Calculated properties

HfSe2 [P-3m1]
functional: derived from AMSET without the carriers' screening of phonons (r2SCAN's bands fitted to HSE06's, with spin-orbit coupling), and from the phonons' Boltzmann equation (r2SCAN+rVV10)
figure of merit zT at 600 K and optimal electron doping, with κl scaled from its 300 K value: 0.29